Simulation summary

r2SCAN+rVV10 predicts that a-SiTiLiOx (Si:Ti:Li = 67:20:13) (remark: a learned potential made the glass) has a mass density (ρ) of 2.49 g/cm3. r2SCAN meta-GGA predicts that NbO4Os in No. 88 has a calculated density of 8.59 g/cm3, an energy above the lowest-energy combination of other phases of 58 meV/atom, a cohesion energy of 6.34 eV atom⁻¹ and a density of states at the Fermi level of 0.06 per eV per atom. r2SCAN+rVV10 predicts that Hf4Bi3Sb in P4mm (no spin) has a calculated density of 12.17 g/cm3, a cohesion energy of 4.97 eV atom⁻¹ and a density of states at the Fermi level of 0.536 per eV per atom. r2SCAN meta-GGA gives SnPb3S2SeTe in I4mm a calculated density of 7.125 g/cm3, a mean distance to the closest neighbouring atom of 2.871 Å, a lattice constant a of 6.149 Å, a lattice constant c of 24.93 Å and an average distance from the Sn site to its first coordination shell of 2.847 Å. r2SCAN meta-GGA predicts that SrBe4O5 in Pmn21 has a calculated density of 3.13 g/cm3, an energy above the lowest-energy combination of other phases of 70 meV/atom and a cohesion energy of 6.04 eV atom⁻¹. r2SCAN meta-GGA predicts that Mo2N7Th3 in No. 6 has a calculated density of 9.43 g/cm3, a cohesion energy of 6.52 eV atom⁻¹ and a density of states at the Fermi level of 0.285 per eV per atom. r2SCAN meta-GGA gives SrThOs2Ir2B4 in F222 a calculated density of 12.30 g/cm3, an energy above the lowest-energy combination of other phases of 12 meV/atom, a cohesion energy of 6.91 eV atom⁻¹ and a density of states at the Fermi level of 0.23 per eV per atom. r2SCAN meta-GGA gives InLiO6Ti2 in No. 155 a calculated density of 4.94 g/cm3 and a cohesion energy of 5.76 eV atom⁻¹. r2SCAN meta-GGA gives As2CuMn2O8 in No. 2 a calculated density of 4.558 g/cm3, a mean distance to the closest neighbouring atom of 1.763 Å, a lattice constant a of 5.092 Å, a cell parameter along the b axis of 5.448 Å, a lattice constant c of 6.803 Å and an average Mn-site bond length (5 nearest neighbors) of 2.127 Å. r2SCAN meta-GGA predicts that HfN3Zr3 in No. 221 has a calculated density of 8.61 g/cm3, an energy above the lowest-energy combination of other phases of 97 meV/atom, a cohesion energy of 7.02 eV atom⁻¹ and a density of states at the Fermi level of 0.65 per eV per atom. HSE06 hybrid DFT gives NSeTa in No. 12 a calculated density of 7.287 g/cm3, a mean distance to the closest neighbouring atom of 2.106 Å, a lattice constant a of 13.21 Å, a cell parameter along the b axis of 3.836 Å, a lattice constant c of 9.886 Å and an interaxial angle β in the conventional cell of 94.68 degrees. Experiment gives BaO2 (I4/mmm) a density of 5.43 g/cm³ (tetragonal). r2SCAN meta-GGA gives tetragonal BaO2 in No. 139 a calculated density of 5.65 g/cm3, an energy above the lowest-energy combination of other phases of -191 meV/atom and a cohesion energy of 4.66 eV atom⁻¹.